Calculations on AgCd4Te5 (Imm2) with DFT-PBE yield an E_f of -0.34 eV/atom.

With WC, we obtain for BaCaH₄Ge₂O₈ (I4̄) (remark: doubtful: it includes the strain energy of another functional's geometry) an E_f of -1.92 eV/atom.

With DFT-r2SCAN, we obtain for Na₇Zn₃Cl₁₃ (P6₃) an E_f of -1.78 eV/atom.

Calculations on GaAl2P2N (Cm) with PET-OMat-S (machine-learned potential) yield an E_f of -0.61 eV/atom.

Calculations on ordered Ta₀.₅Nb₀.₅S₃ (P1̄) with r2SCAN+rVV10 yield an E_f of -0.92 eV/atom.

With DFT-PBE, we obtain for Tl2AgI3 (R-3) an E_f of -0.52 eV/atom.

With DFT-r2SCAN, we obtain for K₂CoH₇ (Imm2) an E_f of -0.22 eV/atom.

Calculations on rock-salt SnAs (Fm-3m) with DFT-PBE yield an E_f of -0.06 eV/atom.

Calculations on Cd2STe (R-3m) with DFT-r2SCAN (remark: doubtful: it includes the strain energy of another functional's geometry) yield an E_f of -0.49 eV/atom.

With PET-OMat-S (machine-learned potential), we obtain for B₄P₃N (P4̄3m) an E_f of -0.29 eV/atom.

With DFT-r2SCAN, we obtain for Ca₄N₂S (Fd3̄m) an E_f of -1.34 eV/atom.

With DFT-PBE, we obtain for cesium cobalt trichloride (P6₃/mmc) an E_f of -1.23 eV/atom.

Calculations on LiLuTeSe (P-3m1) with r2SCAN+rVV10 yield an E_f of -1.65 eV/atom.

With DFT-r2SCAN, we obtain for ScIr₃C (Pm3̄m) an E_f of -0.27 eV/atom.

With DFT-r2SCAN, we obtain for CuGaSi₂P₄ (Pmn2₁) an E_f of -0.33 eV/atom.

With r2SCAN+rVV10, we obtain for La₃TiAu₂Bi₃ (P6₃/mcm) an E_f of -0.85 eV/atom.

Calculations on LaAuAs (Pnma) (no spin) with DFT-r2SCAN yield an E_f of -1.03 eV/atom.

With DFT-r2SCAN, we obtain for ZrAg2Zn (Fm-3m) an E_f of -0.08 eV/atom.

Calculations on KAsBr₄ (Pnna) with r2SCAN+rVV10 yield an E_f of -0.95 eV/atom.

Calculations on Na₂SnGeBr₆ (R3) with r2SCAN+rVV10 yield an E_f of -1.11 eV/atom.

With r2SCAN+rVV10, we obtain for bismuth uranate (P3̄m1) an E_f of -2.27 eV/atom.

Calculations on NiPo (P63/mmc) with r2SCAN+rVV10 yield an E_f of 0.02 eV/atom.

With r2SCAN+rVV10, we obtain for Na2CuGaP2 (Ibam) an E_f of -0.44 eV/atom.

Calculations on RbCdF3 (I4/mcm) with DFT-r2SCAN yield an E_f of -2.71 eV/atom.